First-principles data

| compound | space group | method | result |
|---|---|---|---|
| SrRu2GeP | I4mm | GAM | cell volume V (Z = 2) 186.2 Å³ |
| ScSb3SeTe5 | Pm | DFT (LDA) | conventional cell volume (10 atoms) 298.2 Å³ |
| Ni2SiO4 | Fd-3m | MACE-MPA-0 (machine-learned potential) | volume of the conventional unit cell 539.4 Å³; number of formula units Z 8 |
| RaErAgTe3 | Cmcm | r2SCAN+rVV10 | unit cell volume (Z = 4) 783.6 Å³ |